DFT results

- Sr4Au2Bi5 (P2/m, No. 10): r2SCAN+rVV10 Re(ε) at 633 nm -5.1, imaginary permittivity ε″ at 633 nm 12
- Ag2HgSiSe2S2 (C2, No. 5): phonons at Γ and the response to a field (r2SCAN) AMSET input static dielectric constant ε0 14.0, effective polar-optical-phonon (POP) energy 14 meV
- ordered Hf0.75Ti0.25P (P3m1, No. 156): hybrid DFT (HSE06) lowest optical phonon frequency at Γ (imaginary shown as negative) 89.91 cm^-1
- LaSc2MgAu4 (R-3m, No. 166): DFT (r2SCAN) electric field gradient Vzz at La -6.21 ×10²¹ V/m², electric field gradient asymmetry η at the lanthanum nucleus 0.00, magnitude of the La quadrupole coupling constant 30.9 MHz, highest nuclear quadrupole resonance frequency of lanthanum 6.63 MHz, electric field gradient Vzz at Sc 4.31 ×10²¹ V/m², electric field gradient asymmetry η at the scandium nucleus 0.00
- cubic InSb(110) with a rhombohedral BaTiO3(11-20) overlayer: r2SCAN+rVV10 work of separation W_sep 0.60 J/m2, minimum atom–atom distance between film and substrate 2.13 Å, interface dipole -0.65 eV
- Sr2Ag3ZnAl4 (P-4m2, No. 115): DFT (r2SCAN) plasma energy 5.44 eV, Fermi velocity vF (rms) 7.39 ×10⁵ m/s, bulk resistivity × electron mean free path 12.7 ×10⁻¹⁶ Ω m², ħω_p,min 4.82 eV, largest principal value of ωp 5.72 eV, product of resistivity and electron mean free path along the most favourable axis 11.1 ×10⁻¹⁶ Ω m²
- Gd5As2O10I (C2/m, No. 12), T/K = 600: DFT (r2SCAN) lattice thermal conductivity κL of an individual 100 nm crystallite along the a axis 1.4 W m⁻¹ K⁻¹, intragrain lattice thermal conductivity along b for a grain size of 100 nm 1.7 W m⁻¹ K⁻¹, lattice thermal conductivity κL of an individual 100 nm crystallite along the c axis 0.93 W m⁻¹ K⁻¹
- HgGaAlTe2Se2 (C2, No. 5): hybrid DFT (HSE06) computed smallest direct band-gap energy Eg,dir 1.59 eV, computed E_gap with SO coupling 1.35 eV, computed smallest same-k valence-to-conduction gap with SOC 1.42 eV